{"formula": "Mg5Te4S", "sg": "P3m1", "xc": "r2SCAN+rVV10", "vibrational contribution to the free energy at 50 K [meV/atom]": 31, "vibrational contribution to the free energy at 100 K [meV/atom]": 26, "vibrational contribution to the free energy at 200 K [meV/atom]": 4, "vibrational contribution to the free energy at 298 K [meV/atom]": -29, "vibrational contribution to the free energy at 600 K [meV/atom]": -171, "vibrational contribution to the free energy at 1000 K [meV/atom]": -418}
{"formula": "Mn₂Fe(PO₄)₃", "sg": "C2/c", "xc": "r2SCAN+U", "vibrational contribution to the free energy at 50 K [meV/atom]": 90, "vibrational contribution to the free energy at 100 K [meV/atom]": 88, "vibrational contribution to the free energy at 200 K [meV/atom]": 81, "vibrational contribution to the free energy at 298 K [meV/atom]": 67, "vibrational contribution to the free energy at 600 K [meV/atom]": -8, "vibrational contribution to the free energy at 1000 K [meV/atom]": -158}
{"formula": "PbSb₂O₆", "sg": "P3̄1m", "xc": "r2SCAN", "vibrational contribution to the free energy at 50 K [meV/atom]": 67, "vibrational contribution to the free energy at 100 K [meV/atom]": 64, "vibrational contribution to the free energy at 200 K [meV/atom]": 53, "vibrational contribution to the free energy at 298 K [meV/atom]": 34, "vibrational contribution to the free energy at 600 K [meV/atom]": -58, "vibrational contribution to the free energy at 1000 K [meV/atom]": -235}
{"formula": "Bi₄Te₅S", "sg": "Cm", "xc": "r2SCAN+rVV10", "vibrational contribution to the free energy at 50 K [meV/atom]": 15, "vibrational contribution to the free energy at 100 K [meV/atom]": 6, "vibrational contribution to the free energy at 200 K [meV/atom]": -28, "vibrational contribution to the free energy at 298 K [meV/atom]": -73, "vibrational contribution to the free energy at 600 K [meV/atom]": -257, "vibrational contribution to the free energy at 1000 K [meV/atom]": -560}
{"formula": "ScInTe3", "sg": "Cmc21", "xc": "r2SCAN+rVV10", "vibrational contribution to the free energy at 50 K [meV/atom]": 20, "vibrational contribution to the free energy at 100 K [meV/atom]": 13, "vibrational contribution to the free energy at 200 K [meV/atom]": -15, "vibrational contribution to the free energy at 298 K [meV/atom]": -55, "vibrational contribution to the free energy at 600 K [meV/atom]": -221, "vibrational contribution to the free energy at 1000 K [meV/atom]": -502}
{"formula": "InSb₂S₄Cl", "sg": "C2/m", "xc": "r2SCAN+rVV10", "vibrational contribution to the free energy at 50 K [meV/atom]": 32, "vibrational contribution to the free energy at 100 K [meV/atom]": 27, "vibrational contribution to the free energy at 200 K [meV/atom]": 7, "vibrational contribution to the free energy at 298 K [meV/atom]": -24, "vibrational contribution to the free energy at 600 K [meV/atom]": -162, "vibrational contribution to the free energy at 1000 K [meV/atom]": -403}
{"formula": "trirutile Al₂TeO₆", "xc": "r2SCAN", "vibrational contribution to the free energy at 50 K [meV/atom]": 89, "vibrational contribution to the free energy at 100 K [meV/atom]": 88, "vibrational contribution to the free energy at 200 K [meV/atom]": 84, "vibrational contribution to the free energy at 298 K [meV/atom]": 75, "vibrational contribution to the free energy at 600 K [meV/atom]": 14, "vibrational contribution to the free energy at 1000 K [meV/atom]": -119}
{"formula": "KLaS₂", "sg": "R3̄m", "xc": "r2SCAN+rVV10", "vibrational contribution to the free energy at 50 K [meV/atom]": 29, "vibrational contribution to the free energy at 100 K [meV/atom]": 25, "vibrational contribution to the free energy at 200 K [meV/atom]": 5, "vibrational contribution to the free energy at 298 K [meV/atom]": -26, "vibrational contribution to the free energy at 600 K [meV/atom]": -163, "vibrational contribution to the free energy at 1000 K [meV/atom]": -406}
{"formula": "CaFeTeO₆", "sg": "P3̄1c", "xc": "r2SCAN+U", "remark": "Force constants that were fitted to randomly displaced supercells do give a clearly imaginary mode, which these waves may have missed", "vibrational contribution to the free energy at 50 K [meV/atom]": 70, "vibrational contribution to the free energy at 100 K [meV/atom]": 69, "vibrational contribution to the free energy at 200 K [meV/atom]": 61, "vibrational contribution to the free energy at 298 K [meV/atom]": 46, "vibrational contribution to the free energy at 600 K [meV/atom]": -35, "vibrational contribution to the free energy at 1000 K [meV/atom]": -198}
{"formula": "Sn5Se4", "sg": "P21/c", "xc": "r2SCAN+rVV10", "vibrational contribution to the free energy at 50 K [meV/atom]": 18, "vibrational contribution to the free energy at 100 K [meV/atom]": 10, "vibrational contribution to the free energy at 200 K [meV/atom]": -21, "vibrational contribution to the free energy at 298 K [meV/atom]": -64, "vibrational contribution to the free energy at 600 K [meV/atom]": -238, "vibrational contribution to the free energy at 1000 K [meV/atom]": -529}
{"formula": "SrZnMnF6", "sg": "P312", "xc": "r2SCAN+U", "vibrational contribution to the free energy at 50 K [meV/atom]": 43, "vibrational contribution to the free energy at 100 K [meV/atom]": 40, "vibrational contribution to the free energy at 200 K [meV/atom]": 25, "vibrational contribution to the free energy at 298 K [meV/atom]": 1, "vibrational contribution to the free energy at 600 K [meV/atom]": -114, "vibrational contribution to the free energy at 1000 K [meV/atom]": -325}
{"formula": "Ge₂WF₈", "sg": "P1̄", "xc": "r2SCAN+U+rVV10", "vibrational contribution to the free energy at 50 K [meV/atom]": 46, "vibrational contribution to the free energy at 100 K [meV/atom]": 42, "vibrational contribution to the free energy at 200 K [meV/atom]": 25, "vibrational contribution to the free energy at 298 K [meV/atom]": -1, "vibrational contribution to the free energy at 600 K [meV/atom]": -121, "vibrational contribution to the free energy at 1000 K [meV/atom]": -337}
{"formula": "K₃GdAs₂S₈", "sg": "C2/c", "xc": "r2SCAN+rVV10", "vibrational contribution to the free energy at 50 K [meV/atom]": 34, "vibrational contribution to the free energy at 100 K [meV/atom]": 29, "vibrational contribution to the free energy at 200 K [meV/atom]": 8, "vibrational contribution to the free energy at 298 K [meV/atom]": -23, "vibrational contribution to the free energy at 600 K [meV/atom]": -160, "vibrational contribution to the free energy at 1000 K [meV/atom]": -401}
{"formula": "triplite (Mn₂(PO₄)F)", "xc": "r2SCAN+U", "vibrational contribution to the free energy at 50 K [meV/atom]": 76, "vibrational contribution to the free energy at 100 K [meV/atom]": 74, "vibrational contribution to the free energy at 200 K [meV/atom]": 65, "vibrational contribution to the free energy at 298 K [meV/atom]": 48, "vibrational contribution to the free energy at 600 K [meV/atom]": -39, "vibrational contribution to the free energy at 1000 K [meV/atom]": -207}
{"formula": "ZnCoF₄", "sg": "P2₁/c", "xc": "r2SCAN+U", "vibrational contribution to the free energy at 50 K [meV/atom]": 49, "vibrational contribution to the free energy at 100 K [meV/atom]": 47, "vibrational contribution to the free energy at 200 K [meV/atom]": 35, "vibrational contribution to the free energy at 298 K [meV/atom]": 14, "vibrational contribution to the free energy at 600 K [meV/atom]": -89, "vibrational contribution to the free energy at 1000 K [meV/atom]": -283}
{"formula": "Ca₂BiF", "sg": "P2₁/c", "xc": "r2SCAN+rVV10", "vibrational contribution to the free energy at 50 K [meV/atom]": 31, "vibrational contribution to the free energy at 100 K [meV/atom]": 26, "vibrational contribution to the free energy at 200 K [meV/atom]": 5, "vibrational contribution to the free energy at 298 K [meV/atom]": -27, "vibrational contribution to the free energy at 600 K [meV/atom]": -167, "vibrational contribution to the free energy at 1000 K [meV/atom]": -412}
{"formula": "Zn₂TeSe", "sg": "Cm", "xc": "r2SCAN+rVV10", "vibrational contribution to the free energy at 50 K [meV/atom]": 25, "vibrational contribution to the free energy at 100 K [meV/atom]": 20, "vibrational contribution to the free energy at 298 K [meV/atom]": -38, "vibrational contribution to the free energy at 600 K [meV/atom]": -188, "vibrational contribution to the free energy at 1000 K [meV/atom]": -447}
{"formula": "pyroxene CaMnGe₂O₆", "xc": "r2SCAN+U", "vibrational contribution to the free energy at 50 K [meV/atom]": 69, "vibrational contribution to the free energy at 100 K [meV/atom]": 67, "vibrational contribution to the free energy at 200 K [meV/atom]": 58, "vibrational contribution to the free energy at 298 K [meV/atom]": 42, "vibrational contribution to the free energy at 600 K [meV/atom]": -44, "vibrational contribution to the free energy at 1000 K [meV/atom]": -213}
{"formula": "K₃MoO(SH)S₃", "sg": "Pmn2₁", "xc": "r2SCAN+rVV10", "vibrational contribution to the free energy at 50 K [meV/atom]": 54, "vibrational contribution to the free energy at 100 K [meV/atom]": 50, "vibrational contribution to the free energy at 200 K [meV/atom]": 31, "vibrational contribution to the free energy at 298 K [meV/atom]": 2, "vibrational contribution to the free energy at 600 K [meV/atom]": -126, "vibrational contribution to the free energy at 1000 K [meV/atom]": -351}
{"formula": "rhombohedral LaAlO₃", "sg": "R3̄c", "xc": "r2SCAN", "vibrational contribution to the free energy at 50 K [meV/atom]": 69, "vibrational contribution to the free energy at 100 K [meV/atom]": 68, "vibrational contribution to the free energy at 200 K [meV/atom]": 60, "vibrational contribution to the free energy at 298 K [meV/atom]": 45, "vibrational contribution to the free energy at 600 K [meV/atom]": -36, "vibrational contribution to the free energy at 1000 K [meV/atom]": -199}
{"formula": "GdTiO₃", "sg": "Pnma", "xc": "r2SCAN+U", "vibrational contribution to the free energy at 50 K [meV/atom]": 60, "vibrational contribution to the free energy at 100 K [meV/atom]": 59, "vibrational contribution to the free energy at 200 K [meV/atom]": 49, "vibrational contribution to the free energy at 298 K [meV/atom]": 32, "vibrational contribution to the free energy at 600 K [meV/atom]": -58, "vibrational contribution to the free energy at 1000 K [meV/atom]": -233}
{"formula": "CdZn₄Te₄S", "sg": "Imm2", "xc": "r2SCAN+rVV10", "vibrational contribution to the free energy at 50 K [meV/atom]": 24, "vibrational contribution to the free energy at 100 K [meV/atom]": 18, "vibrational contribution to the free energy at 200 K [meV/atom]": -6, "vibrational contribution to the free energy at 298 K [meV/atom]": -43, "vibrational contribution to the free energy at 600 K [meV/atom]": -197, "vibrational contribution to the free energy at 1000 K [meV/atom]": -461}
{"formula": "NpBr₃", "sg": "P6₃/m", "xc": "r2SCAN+rVV10", "vibrational contribution to the free energy at 50 K [meV/atom]": 19, "vibrational contribution to the free energy at 100 K [meV/atom]": 12, "vibrational contribution to the free energy at 200 K [meV/atom]": -17, "vibrational contribution to the free energy at 298 K [meV/atom]": -57, "vibrational contribution to the free energy at 600 K [meV/atom]": -224, "vibrational contribution to the free energy at 1000 K [meV/atom]": -506}
{"formula": "Cu₂GaBSe₄", "sg": "I4̄", "xc": "r2SCAN", "vibrational contribution to the free energy at 50 K [meV/atom]": 38, "vibrational contribution to the free energy at 100 K [meV/atom]": 34, "vibrational contribution to the free energy at 200 K [meV/atom]": 16, "vibrational contribution to the free energy at 298 K [meV/atom]": -12, "vibrational contribution to the free energy at 600 K [meV/atom]": -140, "vibrational contribution to the free energy at 1000 K [meV/atom]": -367}
{"formula": "Ba3ScRhO6", "sg": "R-3c", "xc": "r2SCAN", "vibrational contribution to the free energy at 50 K [meV/atom]": 53, "vibrational contribution to the free energy at 100 K [meV/atom]": 50, "vibrational contribution to the free energy at 200 K [meV/atom]": 38, "vibrational contribution to the free energy at 298 K [meV/atom]": 18, "vibrational contribution to the free energy at 600 K [meV/atom]": -84, "vibrational contribution to the free energy at 1000 K [meV/atom]": -276}
{"formula": "NiFeO₃", "sg": "R3", "xc": "r2SCAN+U", "vibrational contribution to the free energy at 50 K [meV/atom]": 68, "vibrational contribution to the free energy at 100 K [meV/atom]": 67, "vibrational contribution to the free energy at 200 K [meV/atom]": 61, "vibrational contribution to the free energy at 298 K [meV/atom]": 47, "vibrational contribution to the free energy at 600 K [meV/atom]": -31, "vibrational contribution to the free energy at 1000 K [meV/atom]": -189}
{"formula": "Ba3AlF9", "sg": "Pnma", "xc": "r2SCAN", "vibrational contribution to the free energy at 50 K [meV/atom]": 45, "vibrational contribution to the free energy at 100 K [meV/atom]": 42, "vibrational contribution to the free energy at 200 K [meV/atom]": 26, "vibrational contribution to the free energy at 298 K [meV/atom]": 1, "vibrational contribution to the free energy at 600 K [meV/atom]": -116, "vibrational contribution to the free energy at 1000 K [meV/atom]": -328}
{"formula": "Bi₃O₄F", "sg": "P2/c", "xc": "r2SCAN", "vibrational contribution to the free energy at 50 K [meV/atom]": 45, "vibrational contribution to the free energy at 100 K [meV/atom]": 41, "vibrational contribution to the free energy at 200 K [meV/atom]": 23, "vibrational contribution to the free energy at 298 K [meV/atom]": -5, "vibrational contribution to the free energy at 600 K [meV/atom]": -128, "vibrational contribution to the free energy at 1000 K [meV/atom]": -349}
{"formula": "matlockite-type BaIF", "sg": "P4/nmm", "xc": "r2SCAN+rVV10", "vibrational contribution to the free energy at 50 K [meV/atom]": 22, "vibrational contribution to the free energy at 100 K [meV/atom]": 16, "vibrational contribution to the free energy at 200 K [meV/atom]": -11, "vibrational contribution to the free energy at 298 K [meV/atom]": -49, "vibrational contribution to the free energy at 600 K [meV/atom]": -209, "vibrational contribution to the free energy at 1000 K [meV/atom]": -481}
{"formula": "CH₃CsN₂O", "sg": "P2₁2₁2₁", "xc": "r2SCAN+rVV10", "vibrational contribution to the free energy at 50 K [meV/atom]": 183, "vibrational contribution to the free energy at 100 K [meV/atom]": 180, "vibrational contribution to the free energy at 200 K [meV/atom]": 169, "vibrational contribution to the free energy at 298 K [meV/atom]": 154, "vibrational contribution to the free energy at 600 K [meV/atom]": 83, "vibrational contribution to the free energy at 1000 K [meV/atom]": -51}
{"formula": "YWN₃", "sg": "R3c", "xc": "r2SCAN", "vibrational contribution to the free energy at 50 K [meV/atom]": 70, "vibrational contribution to the free energy at 100 K [meV/atom]": 68, "vibrational contribution to the free energy at 200 K [meV/atom]": 58, "vibrational contribution to the free energy at 298 K [meV/atom]": 41, "vibrational contribution to the free energy at 600 K [meV/atom]": -47, "vibrational contribution to the free energy at 1000 K [meV/atom]": -218}
{"formula": "Al₄Sb₃As", "sg": "P4̄3m", "xc": "r2SCAN+rVV10", "vibrational contribution to the free energy at 50 K [meV/atom]": 38, "vibrational contribution to the free energy at 100 K [meV/atom]": 34, "vibrational contribution to the free energy at 200 K [meV/atom]": 17, "vibrational contribution to the free energy at 298 K [meV/atom]": -10, "vibrational contribution to the free energy at 600 K [meV/atom]": -136, "vibrational contribution to the free energy at 1000 K [meV/atom]": -360}